DFT results

Formula	Symmetry	Theory	Result
IrTiSi2	Pmc21, no. 26	GGA-PBEsol	unit cell volume 111.7 Å³; number of formula units Z 2; volume per atom 13.97 Å³
V2BC	Amm2, no. 38	rVV10	unit cell volume 70.25 Å³; number of formula units Z 2